Simulation summary

Sr$_{2}$Au$_{3}$AlPb$_{4}$ (P$\bar{4}$m2, #115), lattice fixed to that of Sr$_{2}$Au$_{3}$AlGe$_{4}$ by r²SCAN → near-Fermi-level density of states (DOS, window half-width ≈ 0.2 eV) 0.310 states/eV per atom
monoclinic BaCO3 (P21/m) by r²SCAN → RMS atomic displacement (O, a axis, 298 K) 0.125 Å, u$_{rms}$(O) along b at 298 K 0.112 Å, rms vibrational amplitude of oxygen in the c direction at 298 K 0.136 Å
K$_{2}$U$_{2}$HfTe$_{6}$ (C2/m, #12) by r2SCAN+rVV10 → U magnetic moment 2.70 Bohr magnetons, Hf magnetic moment 0.13 Bohr magnetons
TiPd2Cd (P4/mmm), on the lattice of TiPd2In by GGA-PBEsol → (ρλ)_ab 10.05 10⁻¹⁶ Ω m², (ρλ)_c 10.21 10⁻¹⁶ Ω m²
Ag$_{2}$HgSnS$_{2}$Te$_{2}$ (C2, #5), substitutional indium on the mercury site, sublattice concentration 1/4 by r²SCAN → lattice parameter a 13.76 Å, b-axis lattice constant 6.133 Å, c lattice constant 6.118 Å, average nearest-neighbor distance at the 4-coordinate dopant site 2.683 Å, ΔV/V (per-atom volumes) 0.898 %
Ca$_{2}$BrCl$_{3}$ (R$\bar{3}$m, #166) by r2SCAN+rVV10 → average electron effective mass 0.86 m_0
Ag4SiO4 (P42/n), In substituting for Si, 1 in 4 by HSE (remark: doubtful: it includes the strain energy of another functional's geometry) → substitution energy E$_{sub}$ 6.80 eV
MgMn$_{2}$F$_{6}$ (P4$_{2}$/mnm, #136) by r2SCAN+U → DOS effective mass m$_{d}$* of the conduction band 0.55 m_0, CB effective density of states at 300 K 1e+19 per cm³, gap to the next-higher conduction band in the same spin channel 1.18 eV, m$_{h}$ 4.1 m_0, hole density-of-states effective mass 13 m_0, effective density of states in the valence band at 300 K 1.2e+21 per cm³
Mg$_{8}$PtCu$_{2}$ (C2/m, #12) by r²SCAN → ε$_{2}$^inter(3 eV) 6.4, ε$_{2}$^inter(5 eV) 2.2
Lu$_{2}$MoO$_{6}$ (C2/c, #15), conduction electrons by r2SCAN+SOC (remark: The electrons are so heavy that they may hop rather than move in bands, which the calculation assumes) → S (600 K, doping 1e+18 cm⁻³) -750 μV K⁻¹, S (600 K, doping 1e+19 cm⁻³) -552 μV K⁻¹, S (600 K, doping 1e+20 cm⁻³) -353 μV K⁻¹, S (600 K, doping 1e+21 cm⁻³) -155 μV K⁻¹
2H-BaNiO3 (P63/mmc), Be substituting for O, 1 in 18 by DD-r2SCANH → computed E$_{LUMO}$ − E$_{HOMO}$ 0.947 eV, total magnetization of the cell 4 Bohr magnetons, max. atomic spin moment m$_{s}$ 0.926 Bohr magnetons
K$_{3}$SrAc$_{2}$O$_{6}$ (C2/m, #12) by r²SCAN → Curie point temperature 44 K, T$_{MFA}$ 179 K, θ$_{CW}$ 179 K, total magnon bandwidth W$_{mag}$ 679 meV
Y$_{3}$GaSe$_{6}$ (Cmc2$_{1}$, #36) by r2SCAN+rVV10 → average electron effective mass 0.78 m_0
glassy 32ZnO–14.3In$_{2}$O$_{3}$–28.6SnO$_{2}$–25.1HfO$_{2}$ (mol%) by r²SCAN (remark: a learned potential made the glass) → static relative permittivity ε$_{r}$ 16.378
Ra3Nb2VO9 (P-3m1) by r2SCAN+U → ΔE to next VB (same spin) 0.09 eV
LaPd$_{2}$Sn$_{2}$ (C2/m, #12), (110) surface plane, 13.0 Å thick by r2SCAN+SOC → work function φ 4.52 eV
RhCu5Au4 (P4/mmm) by r²SCAN → Fermi-level density of states g(E$_{F}$) in the presence of SOC 0.47 per eV per atom
BiCoTeO$_{6}$ (P$\bar{3}$1c, #163) by r2SCAN+U → DOS effective mass m$_{d}$* of the conduction band 4.7 m_0, CB effective density of states at 300 K 2.5e+20 per cm³, energy difference between the first and second conduction bands 0.23 eV, m$_{h}$ 1.5 m_0, hole density-of-states effective mass 2.2 m_0, effective density of states in the valence band at 300 K 8.4e+19 per cm³
Ca$_{2}$Co$_{5}$B$_{4}$ (Fmmm, #69) by r²SCAN (remark: metallic, and in good metals electrons carry most of the heat) → B/G ratio 1.66, speed of longitudinal sound waves 7.35 km s⁻¹, transverse wave speed c$_{T}$ 4.25 km s⁻¹, mean sound speed 4.72 km s⁻¹, T$_{Debye}$ 628 K, minimum phonon thermal conductivity 1.8 W/(m·K)
Ba$_{2}$PtZrO$_{6}$ (Fm$\bar{3}$m, #225), conduction electrons by r2SCAN+SOC → maximum S²σ/τ at 300 K 37 ×10¹⁰ W/(m K² s), maximum S²σ/τ at 600 K 67 ×10¹⁰ W/(m K² s), maximum S²σ/τ at 900 K 92 ×10¹⁰ W/(m K² s)
NdCo3Ni3Ge4 (#187), without spin polarization by r²SCAN → atomic volume 13.5 Å³ per atom
zinc blende gallium phosphide, magnesium–cadmium complex (Mg$_{Ga}$–Cd$_{Ga}$) by HSE → binding energy (isolated defects minus complex) for Fermi level at the valence band maximum 0.20 eV, binding energy (isolated defects minus complex) for Fermi level in the middle of the gap -0.35 eV, binding energy (isolated defects minus complex) for Fermi level at the conduction band minimum -0.35 eV, binding energy (isolated defects minus complex) for neutral defects 0.20 eV
CaMnGe$_{2}$O$_{6}$ (C2/c, #15), 600 K by r2SCAN+U → frequency below which phonons contribute 50% of κ$_{L}$ in 100 nm grains 80 cm^-1, frequency below which phonons contribute 90% of κ$_{L}$ in 100 nm grains 269 cm^-1
Sc$_{3}$GaO$_{6}$ (Cmc2$_{1}$, #36) by r²SCAN → powder d$_{eff}$ 1.57 pm/V, d$_{max}$ for E(2ω) ∥ E(ω) 2.88 pm/V, Miller coefficient 0.041 pm/V
PZT 50/50 (Pb$_{2}$ZrTiO$_{6}$) (P4mm, #99) by r2SCAN+SOC → VB spin splitting 1 meV, valence-band spin-splitting coefficient α 0.07 eV Å, CB spin splitting 18 meV, spin-splitting parameter α of the conduction band 0.41 eV Å
MgAgAs-type ScAuSn, 600 K by r²SCAN → median phonon mean free path for heat conduction 56 nm, thermal-conductivity-weighted median phonon group velocity 2.1 km s⁻¹, median phonon lifetime (heat-carrying modes) 24 ps
Co$_{2}$NiAl$_{4}$ (R$\bar{3}$m, #166) by r²SCAN → reflectivity (450 nm) 39 %, reflectivity (550 nm) 49 %, reflectivity (633 nm) 56 %, reflectivity (650 nm) 58 %
GeSb4S7 (P-3m1) by r2SCAN+rVV10 → B/G ratio 1.58, speed of longitudinal sound waves 3.93 km s⁻¹, transverse wave speed c$_{T}$ 2.30 km s⁻¹, mean sound speed 2.55 km s⁻¹, T$_{Debye}$ 265 K, minimum phonon thermal conductivity 0.58 W/(m·K)
amorphous Hf30Sr29Al21Ti20 oxide by r²SCAN (remark: a learned potential made the glass) → static relative permittivity ε$_{r}$ 13.723
WPd$_{5}$Cu$_{4}$ (P4/mmm, #123), (110) surface plane, 7.9 Å thick by GGA-PBEsol → computed E$_{g}$ 0.00 eV
Ag$_{2}$Pt$_{2}$O$_{7}$ (Fd$\bar{3}$m, #227) by r²SCAN (remark: metallic, and in good metals electrons carry most of the heat) → B/G ratio 2.22, speed of longitudinal sound waves 5.59 km s⁻¹, transverse wave speed c$_{T}$ 2.97 km s⁻¹, mean sound speed 3.32 km s⁻¹, T$_{Debye}$ 437 K, minimum phonon thermal conductivity 1.3 W/(m·K)
Sr4CoTaO8 (Cmmm) by r2SCAN+U → RMS atomic displacement (Sr, a axis, 298 K) 0.081 Å, u$_{rms}$(Sr) along b at 298 K 0.066 Å, rms vibrational amplitude of strontium in the c direction at 298 K 0.080 Å, RMS atomic displacement (Co, a axis, 298 K) 0.049 Å, u$_{rms}$(Co) along b at 298 K 0.058 Å, rms vibrational amplitude of cobalt in the c direction at 298 K 0.049 Å